Zn$_2$Sn$_2$As$_3$P (space group C2), oxygen replacing arsenic, Wyckoff position 4c at (0.25, 0.74, 0.78), growth conditions giving the defect its lowest formation energy by r2SCAN+rVV10 with HSE06 band edges (remark: further charges may be stable) -> E$_f$(q = +1, E$_F$ = E$_{VBM}$) 1.68 eV, E$_f$(q = 0, E$_F$ = E$_{VBM}$) 2.13 eV, E$_f$(q = -1, E$_F$ = E$_{VBM}$) 2.56 eV, E$_f$(q = -2, E$_F$ = E$_{VBM}$) 4.01 eV, E$_f$(q = -3, E$_F$ = E$_{VBM}$) 5.48 eV